Q: What does r2SCAN+SOC give for Rh3AgCu2Al2 (Pmmm)?
A: The DOS within ~0.2 eV of EF is 0.349 states/eV per atom.

Q: What does r2SCAN meta-GGA give for a dilute As solute in FeCo3 (Fm-3m) (remark: it replaces Co)?
A: The enthalpy of solution at saturation is 0.37 eV and the relaxation volume ΔV_rel is 2.8 Å³ per solute atom.

Q: What does r2SCAN+rVV10 give for PtAt₂Br₂ (Cmmm)?
A: The energy above the ground-state hull is 0.0 meV per atom, the theoretical density is 8.22 g/cc, the formation energy with SOC is -0.252 eV per atom and the Fermi-level density of states g(EF) in the presence of SOC is 0.05 per eV per atom.

Task: estimate the GGA-PBEsol result for Ta2NbRu (P4/mmm) (-2.25% biaxial strain in the (100) plane).
Answer: V/N 16 Å³ per atom

Q: What does r2SCAN+SOC give for BaCoSb₂ (Cmcm)?
A: The cobalt orbital moment m_orb for the [−0.03 0.04 1] spin direction is 0.118 μB.

Task: estimate the r2SCAN meta-GGA result for Cs₂BaCu₂H₆ (C2/m).
Answer: effective mass of electrons 0.85 m_e

Task: estimate the r2SCAN with HSE06 band edges result for crystalline W3V on amorphous ZrO2 (remark: a learned potential made the glass; doubtful).
Answer: p-type SBH 3.783 eV

Task: estimate the r2SCAN meta-GGA result for Mn₂ScZrS₆ (R3).
Answer: μ_0M_s 0.52 T and spin polarisation P(EF) 100 %

Task: estimate the r2SCAN+SOC result for TeSe₃O₉ (Cc).
Answer: r2SCAN+SOC band gap 2.68 eV

Task: estimate the r2SCAN+U result for Ba2CaCo2O6 (R-3m).
Answer: formation energy -2.2 eV per atom

Task: estimate the HSE06 hybrid DFT result for Ba₂Fe₆O₁₁ (C2).
Answer: computed minimum vertical gap between the valence and conduction bands 4.17 eV, theoretical density 4.44 g/cc and decomposition energy (negative if stable) 66 meV per atom

Task: estimate the r2SCAN meta-GGA result for TaNb₃Ru₄ (P4/mmm).
Answer: interband ε2 at 0.5 eV 32, interband ε2 at 0.75 eV 58, interband ε2 at 1 eV 45, interband ε2 at 1.25 eV 33, interband ε2 at 1.5 eV 29 and interband ε2 at 2 eV 25